* trigonal NaSrGaF6 [P312, #149]: HSE06 (remark: doubtful: two programs disagree under PBEsol) ⟨d_NN⟩ 2.003 Å
* tetragonal NbAu4(101) surface [I4/mmm, #139], d_slab = 11.4 Å: r²SCAN ⟨d_NN⟩ 2.795 Å, geometric slab thickness excluding atomic radii 11.18 Å, min. internuclear distance 2.737 Å
* rhombohedral ordered In0.4Al0.6P0.8As0.2 [R3m, #160], constrained to the In2Ga3P4As lattice: r²SCAN ⟨d_NN⟩ 2.431 Å, average nearest-neighbor distance at the 4-coordinate Al site 2.417 Å
* orthorhombic In2AlNP2(010) surface [Imm2, #44], d_slab = 9.8 Å: HSE06 ⟨d_NN⟩ 2.250 Å, geometric slab thickness excluding atomic radii 8.604 Å, min. internuclear distance 1.932 Å